First-principles data

HISS predicts that CoNi4Cu3 in Cmmm (remark: another spin order may be lower) has a magnetic moment per formula unit of 5.85 μB.